With DFT (r2SCAN), we obtain for Ba3Pd7Pt2 (R-3m) an energy above hull of 57 meV/atom, a cohesive energy of 4.36 eV/atom, a states at Fermi level of 0.67 per eV per atom, an unenhanced Sommerfeld coefficient of 19.0 mJ/(mol K²), a density of 10.44 g/cm³ and a formation energy with spin-orbit coupling of -0.505 eV/atom.